DFT results

Hg2XeF6 (space group Cmce) | G0W0@r²SCAN | smallest direct energy gap from single-shot GW with r²SCAN orbitals and eigenvalues: 3.50 eV | minimum direct gap minus fundamental gap from G0W0 on top of r2SCAN: 0.00 eV
tetragonal TlInSe2 (thallium indium diselenide) (space group I4/mcm), start: r²SCAN | G0W0@r²SCAN | smallest direct energy gap from single-shot GW with r²SCAN orbitals and eigenvalues: 1.39 eV | minimum direct gap minus fundamental gap from G0W0 on top of r2SCAN: 0.00 eV; vs observed: smallest direct gap = 1.36 eV (TlSe type, single crystal, forbidden direct transition, extrapolated to zero pressure, optical absorption)